First-principles data

Task: estimate the PBEsol result for PtSi3C3Sn in Pm.
Answer: volume of the unit cell 108.4 Å³ and number of formula units Z 1

Task: estimate the PET-MAD-S 1.6 (machine-learned potential) result for Ag2ZnSiS4 in I-4.
Answer: volume of the unit cell (Z = 2) 332.9 Å³

Task: estimate the PBE result for CrMnB2 in Pmc21.
Answer: volume of the unit cell (Z = 2) 66.96 Å³ and volume per atom 8.370 Å³

Task: estimate the r²SCAN result for Sn4C in P-3m1.
Answer: volume of the unit cell 2522 Å³ and number of formula units Z 16

Task: estimate the PBE result for Ba5SrGaBiO2 in Pmm2.
Answer: volume of the unit cell (Z = 1) 319.7 Å³

Q: What does HSE06 give for Rh4Ga3Ge in P4/mmm?
A: The volume of the unit cell (Z = 1) is 109.1 Å³ and the volume per atom is 13.63 Å³.

Task: estimate the r²SCAN result for Ca3Mg3Ni4O12 in Cmmm.
Answer: volume of the unit cell 484.4 Å³ and number of formula units Z 2

Task: estimate the r²SCAN+rVV10 result for Cs2BaGe4 in I4/mcm.
Answer: volume of the unit cell (28 atoms) 1044 Å³

Q: What does PBE give for HfTiMo2C4 in C2/m?
A: The volume of the unit cell is 173.3 Å³ and the number of formula units Z is 2.

Task: estimate the PBE result for W2GeSi3 in Amm2.
Answer: volume of the unit cell (12 atoms) 169.3 Å³

Task: estimate the PET-OMAD-S+D3(BJ) (machine-learned potential) result for Sc4Sb2Se9 in Cm.
Answer: volume of the unit cell 686.1 Å³, number of atoms in the cell 30 and volume per atom 22.87 Å³

Task: estimate the SCAN result for WRhCu2 in P4/mmm.
Answer: volume of the unit cell 52.10 Å³ and number of atoms in the cell 4

Q: What does r²SCAN give for SrPtP in P63/mmc?
A: The volume of the unit cell is 131.9 Å³, the number of atoms in the cell is 6 and the volume per atom is 21.99 Å³.

Q: What does CHGNet 0.3.0 (machine-learned potential) give for B2SbAs in Pm?
A: The volume of the unit cell is 194.5 Å³ and the number of formula units Z is 3.

Task: estimate the r²SCAN+rVV10 result for Cs3Ta(O2)4 in I-42m.
Answer: volume of the unit cell (Z = 2) 442.8 Å³ and volume per atom 18.45 Å³

Task: estimate the r²SCAN+rVV10 result for KLa2FeO6 in R-3.
Answer: volume of the unit cell (hexagonal axes) 415.2 Å³ and number of atoms in the cell 30

Task: estimate the r²SCAN result for Mg2Ga4Si5O18 in Cccm.
Answer: volume of the unit cell (Z = 4) 1610 Å³

Task: estimate the PET-OMAD-S (machine-learned potential) result for InTaO2 in R-3m.
Answer: volume of the unit cell (hexagonal axes) 195.9 Å³ and number of atoms in the cell 12

Task: estimate the PBEsol result for Ca3InO in Pm-3m.
Answer: volume of the unit cell 112.1 Å³ and number of atoms in the cell 5

Q: What does r²SCAN give for V3Fe3C in Fd-3m?
A: The volume of the unit cell (Z = 16) is 1280 Å³.

Task: estimate the r²SCAN+rVV10 result for Ba3BiAs3 in P213.
Answer: volume of the unit cell (Z = 4) 959.3 Å³ and volume per atom 34.26 Å³

Q: What does PET-OMat-S (machine-learned potential) give for TaC in P63/mmc?
A: The volume of the unit cell is 52.79 Å³ and the number of formula units Z is 2.

Task: estimate the MACE-MPA-0 (machine-learned potential) result for SnZn3Se3Te in R3m.
Answer: volume of the unit cell (hexagonal axes, 24 atoms) 675.0 Å³

Task: estimate the PBEsol result for LaPrPt10 in Immm.
Answer: volume of the unit cell (24 atoms) 434.5 Å³